Simulation summary

formula  symmetry  theory  result
AgCl₆NaPu  P3̄1c  r2SCAN+U  Ag magnetic moment -0.03 Bohr magnetons; Pu magnetic moment 3.91 Bohr magnetons
CaMnNiAs2  I-4m2  r2SCAN  Mn magnetic moment 3.53 Bohr magnetons; Ni magnetic moment -0.03 Bohr magnetons; As magnetic moment -0.08 Bohr magnetons
Rb2CuCoCl6  C2/m  r2SCAN+U  Cu magnetic moment -0.51 Bohr magnetons; Co magnetic moment 2.58 Bohr magnetons
Cl₅In₂V  Imm2  r2SCAN+U+rVV10  V magnetic moment 1.65 Bohr magnetons
cubic SiV₃  -  r2SCAN  V magnetic moment 0.18 Bohr magnetons
AcO₆PuSc  P3̄1c  r2SCAN  Pu magnetic moment 2.04 Bohr magnetons; O magnetic moment -0.07 Bohr magnetons
AlFe₂  Cmcm  r2SCAN  Al magnetic moment -0.11 Bohr magnetons
CrFe₂Rh  I4/mmm  r2SCAN  Cr magnetic moment -3.09 Bohr magnetons; Fe magnetic moment 2.99 Bohr magnetons; Rh magnetic moment 0.43 Bohr magnetons
Sr3EuN2I2  P3m1  r2SCAN+rVV10  Eu magnetic moment 6.70 Bohr magnetons
Au₅Sc₄Zr  Pmmm  r2SCAN  Zr magnetic moment 0.49 Bohr magnetons
Li3CrNp2Se6  C2/m  r2SCAN  Cr magnetic moment 3.14 Bohr magnetons; Np magnetic moment 3.69 Bohr magnetons
Cl₆KPuRb₂  P2₁/c  r2SCAN+rVV10  Pu magnetic moment 4.70 Bohr magnetons